Simulation summary

Ta19Pt3Zn8 (Cm) by r2SCAN => magnetic moment 0.00 μB per atom
Ni$_2$AuZn (P4/mmm, no. 123), at 5 GPa by LDA => magnetic moment 0.09 μB per atom
Sr$_2$HfNiO$_6$ (P4/mmm, no. 123), -0.75% biaxial strain in the (110) plane by LDA => magnetic moment 0.02 μB per atom
L12 TiCo$_3$ (Pm$\bar{3}$m, no. 221) by r2SCAN (remark: doubtful) => magnetic moment 0.70 μB per atom
Ru$_2$O$_2$(SO$_4$) (P2/c, no. 13) by r2SCAN+rVV10 => magnetic moment 0.00 μB per atom
ZnIn$_6$Pb$_4$ (I4/mmm, no. 139) by r2SCAN => magnetic moment 0.00 μB per atom
V$_3$OF$_5$ (C2/m, no. 12) by r2SCAN+U => magnetic moment 0.00 μB per atom
Co2Mo5N8 (P2/c) by r2SCAN => magnetic moment 0.00 μB per atom
Rb$_3$GdP$_2$S$_8$ (P2$_1$, no. 4) by r2SCAN+rVV10 => magnetic moment 0.50 μB per atom
monoclinic Y2WCrC3 (Cm) by r2SCAN => magnetic moment 0.13 μB per atom
Rb$_2$LiEuBr$_6$ (Fm$\bar{3}$m, no. 225) by r2SCAN+rVV10 => magnetic moment 0.00 μB per atom
MnNi$_2$Pd$_2$Cu$_3$ (P4/mmm, no. 123), 2 + 2 superlattice by PBEsol (remark: not the ground state) => magnetic moment 0.51 μB per atom
trirutile nickel tantalate by LAK => magnetic moment 0.22 μB per atom
GeSi (P2$_1$, no. 4) by r2SCAN => magnetic moment 0.00 μB per atom
Sr$_2$Rh$_2$Sb (C2/c, no. 15) by r2SCAN => magnetic moment 0.00 μB per atom
Li$_2$PaUN$_4$ (I$\bar{4}$m2, no. 119) by r2SCAN => magnetic moment 0.12 μB per atom
Ga$_2$Ti$_3$O$_8$ (R$\bar{3}$m, no. 166) by r2SCAN (remark: the magnetic order is undecided) => magnetic moment 0.08 μB per atom
Mg14FeSn (Amm2) by r2SCAN => magnetic moment 0.00 μB per atom
MnPd3Ag4 (Immm), spins ferromagnetic by optB88-vdW => magnetic moment 0.57 μB per atom
Na$_3$Tl$_3$CoO$_8$ (R$\bar{3}$m, no. 166) by r2SCAN => magnetic moment 0.07 μB per atom
TlCuHgCl$_5$ (C2/c, no. 15) by r2SCAN+U+rVV10 => magnetic moment 0.00 μB per atom
CuFe$_2$InSe$_4$ (I$\bar{4}$2m, no. 121) by r2SCAN => magnetic moment 0.00 μB per atom
Sc6Co2NiPt3 (I4mm) by HISS => magnetic moment 0.15 μB per atom
CoGa2S4 (I-4), spins parallel by HSE06 => magnetic moment 0.43 μB per atom
La$_2$C$_2$Se (C2/c, no. 15) by HSE06 => magnetic moment 0.00 μB per atom
NpCoGe$_2$ (Cmcm, no. 63) by r2SCAN => magnetic moment 0.00 μB per atom
MoOF2 (Immm) by r2SCAN+U+rVV10 => magnetic moment 0.00 μB per atom
ThMg$_4$Rh$_2$ (P4$_2$/mnm, no. 136) by r2SCAN => magnetic moment 0.00 μB per atom
WNi7 (Fm-3m) by PBEsol (remark: doubtful) => magnetic moment 0.00 μB per atom
Sr$_2$CaInN (P4/mmm, no. 123) by r2SCAN+rVV10 => magnetic moment 0.00 μB per atom
atacamite dicopper chloride trihydroxide by r2SCAN => magnetic moment 0.00 μB per atom
NbCo4Al5 (P4/mmm) by r2SCAN => magnetic moment 0.00 μB per atom